Simulation summary

* orthorhombic CaMg₂CdTeSe₃ (Immm): DFT-HSE06 computed electronic band gap 1.53 eV
* rhombohedral Ag₅Sn (R32): DFT-r2SCAN (ρλ)_c 13.31 10⁻¹⁶ Ω m²
* tetragonal Sc₂NiCu (P4/mmm): DFT-r2SCAN Sc 3d partial density of states at the Fermi level per eV per Sc atom 0.71, Ni 3d partial density of states at the Fermi level per eV per Ni atom 0.46, Cu 3d partial density of states at the Fermi level per eV per Cu atom 0.13
* HfSn2F8 (C2/m): r²SCAN and r²SCAN+rVV10 maximum polar-mode LO frequency ω_LO 572 cm^-1